Computed values

DFT-r2SCAN predicts that Ba5Bi6O18 (C2/m) has an absolute reflectance anisotropy between polarizations at 633 nm of 1 points, a ⟨ε<sub>2</sub>^inter⟩ (λ = 800–2500 nm) of 3.9, an average C<sub>abs</sub>/V of a small sphere in water (λ = 700–1350 nm) of 37.2 μm² per μm³ and an average C<sub>abs</sub>/V of a small sphere in water (λ = 400–700 nm) of 8.7 μm² per μm³.

DFT-r2SCAN predicts that the actinium tantalum oxide AcTa<sub>2</sub>O<sub>6</sub> (No. 123) has an absolute reflectance anisotropy between polarizations at 633 nm of 9 points.

DFT-r2SCAN predicts that Ca3YO4 (R-3m) has an absolute reflectance anisotropy between polarizations at 633 nm of 2 points, a ⟨ε<sub>2</sub>^inter⟩ (λ = 800–2500 nm) of 4.2, an average C<sub>abs</sub>/V of a small sphere in water (λ = 700–1350 nm) of 34.9 μm² per μm³ and an average C<sub>abs</sub>/V of a small sphere in water (λ = 400–700 nm) of 18.0 μm² per μm³.

DFT-r2SCAN predicts that Bi<sub>4</sub>Ga<sub>4</sub>In<sub>6</sub>O<sub>21</sub>Sc<sub>2</sub> (No. 8) (wavelength: 633, thickness: 10) has an absolute reflectance anisotropy between polarizations at 633 nm of 14 points, an average C<sub>abs</sub>/V of a small sphere in water (λ = 400–700 nm) of 14.4 μm² per μm³, an average C<sub>abs</sub>/V of a small sphere in water (λ = 700–1350 nm) of 30.4 μm² per μm³ and a ⟨ε<sub>2</sub>^inter⟩ (λ = 800–2500 nm) of 0.9.

DFT-r2SCAN predicts that C<sub>6</sub>FK<sub>2</sub> (No. 164) has an absolute reflectance anisotropy between polarizations at 633 nm of 76 points, a ⟨ε<sub>2</sub>^inter⟩ (λ = 800–2500 nm) of 0.2, an average C<sub>abs</sub>/V of a small sphere in water (λ = 700–1350 nm) of 7.4 μm² per μm³ and an average C<sub>abs</sub>/V of a small sphere in water (λ = 400–700 nm) of 41.1 μm² per μm³.

r2SCAN+rVV10 gives the gallium sulfide Ga<sub>3</sub>S<sub>4</sub> (No. 215) an absolute reflectance anisotropy between polarizations at 633 nm of 0 points, a ⟨ε<sub>2</sub>^inter⟩ (λ = 800–2500 nm) of 4.1, an average C<sub>abs</sub>/V of a small sphere in water (λ = 700–1350 nm) of 30.6 μm² per μm³ and an average C<sub>abs</sub>/V of a small sphere in water (λ = 400–700 nm) of 2.4 μm² per μm³.